When orthorhombic AlGa₆NSb₆ (#44) is calculated with HISS, the unit cell volume is 703.1 Å³, the number of formula units Z is 2 and the volume per atom is 25.11 Å³.
When orthorhombic HfIrCu intermetallic (#63) is calculated with r2SCAN meta-GGA, the unit cell volume is 370.6 Å³ and the number of atoms in the cell is 24.
When rhombohedral AsBiTe₃ (#160) is calculated with PET-OMAD-S+D3(BJ) (machine-learned potential), the unit cell volume (hexagonal axes, 15 atoms) is 424.2 Å³ and the volume per atom is 28.28 Å³.
We ran HSE06 hybrid DFT on tetragonal Cs₂MgCdP₂ (cesium magnesium cadmium phosphide) (#115) and found that its unit cell volume (6 atoms) is 179.8 Å³.
When orthorhombic Ba₄Mg₃Fe₂As₆ (barium magnesium iron arsenide) (#63) is calculated with GGA-PBE, the unit cell volume (60 atoms) is 1587 Å³.
When Li5N (C2/m) is calculated with r2SCAN meta-GGA, the unit cell volume (Z = 4) is 387.8 Å³.
When tetragonal TiW₂ intermetallic (#139) is calculated with GGA-PBE, the unit cell volume (6 atoms) is 96.80 Å³.
We ran r2SCAN meta-GGA on monoclinic F₁₈Ge₂NNaOTi₂ (#4) and found that its unit cell volume (50 atoms) is 682.0 Å³ and its volume per atom is 13.64 Å³.
We ran r2SCAN+D4 on hexagonal ZrCl₃ (zirconium(III) chloride) (#193) and found that its unit cell volume (Z = 2) is 217.0 Å³ and its volume per atom is 27.12 Å³.
When SiC (P63/mmc) is calculated with rev-vdW-DF2, the unit cell volume is 33.86 Å³ and the number of formula units Z is 2.
When orthorhombic CsCuS (cesium copper sulfide) (#63) is calculated with GGA-PBEsol, the unit cell volume (12 atoms) is 433.2 Å³.
When Pd4S (P-421c) is calculated with GGA-PBEsol, the unit cell volume (10 atoms) is 144.2 Å³.